{"compound": "Ba3Al8", "space_group": "Immm", "method": "r²SCAN", "mass density [g cm⁻³]": 3.42, "E_compound − E_competing phases [meV per atom]": 42, "E_coh per atom [eV atom⁻¹]": 3.41, "N(EF) [per eV per atom]": 0.41}
{"compound": "CsCrTe2", "space_group": "R-3m", "method": "r²SCAN", "mass density [g cm⁻³]": 5.55, "E_compound − E_competing phases [meV per atom]": 4, "E_coh per atom [eV atom⁻¹]": 2.97}
{"compound": "KBaSb", "space_group": "Pnma", "method": "GGA-PBE", "mass density [g cm⁻³]": 3.77, "E_compound − E_competing phases [meV per atom]": 18, "E_coh per atom [eV atom⁻¹]": 2.61}
{"compound": "Fe3Rh", "space_group": "Pm-3n", "method": "GGA-PBE", "mass density [g cm⁻³]": 8.74, "E_compound − E_competing phases [meV per atom]": 48, "E_coh per atom [eV atom⁻¹]": 5.10, "N(EF) [per eV per atom]": 0.55}
{"compound": "CrZrF6", "space_group": "I4/mmm", "method": "r2SCAN+U", "mass density [g cm⁻³]": 3.06, "E_compound − E_competing phases [meV per atom]": 37}
{"compound": "ordered W0.5Mo0.5Cl3", "space_group": "P1", "method": "r2SCAN+rVV10", "mass density [g cm⁻³]": 4.58, "E_compound − E_competing phases [meV per atom]": 8, "E_coh per atom [eV atom⁻¹]": 3.93}
{"compound": "Ta2Ni9Zn", "space_group": "P-3m1", "method": "GGA-PBEsol", "mass density [g cm⁻³]": 11.44, "N(EF) [per eV per atom]": 0.12}
{"compound": "Cs2AgAlP2", "space_group": "Ibam", "method": "r2SCAN+rVV10", "mass density [g cm⁻³]": 4.78, "E_compound − E_competing phases [meV per atom]": 49, "E_coh per atom [eV atom⁻¹]": 3.16}
{"compound": "ilmenite silver antimonate", "method": "r2SCAN+U", "mass density [g cm⁻³]": 6.67, "E_compound − E_competing phases [meV per atom]": 19}
{"compound": "NaLiAl2Te4", "space_group": "I-4", "method": "r2SCAN+rVV10", "mass density [g cm⁻³]": 3.88, "E_compound − E_competing phases [meV per atom]": 21, "E_coh per atom [eV atom⁻¹]": 3.33}
{"compound": "Zr5B4Cl", "space_group": "P-3m1", "method": "GGA-PBE", "mass density [g cm⁻³]": 5.67, "E_coh per atom [eV atom⁻¹]": 6.59, "N(EF) [per eV per atom]": 0.45}
{"compound": "Ba2AsF", "space_group": "I-42d", "method": "r2SCAN+rVV10", "mass density [g cm⁻³]": 5.02, "E_coh per atom [eV atom⁻¹]": 4.33}